When LaIr2GeP in P4/nmm, No. 129 is calculated with r²SCAN, the energy above hull is 35 meV/atom, the cohesive energy is 6.07 eV/atom, the states at Fermi level is 0.42 per eV per atom, the unenhanced Sommerfeld coefficient is 4.95 mJ/(mol K²), the density is 11.8 g/cm³ and the formation energy with spin-orbit coupling is -0.967 eV/atom.